First-principles data

crystal, space group, method, linear CTE α_avg (300 K) [ppm/°C], macroscopic Grüneisen parameter at 300 K, heat capacity C_p at 300 K [J/(mol K)], S at 298.15 K [J/(mol K)]
Cu4I3Br, P-43m, PET-OMAD-S (machine-learned potential), 15.06, 1.402, 197.84, 356.16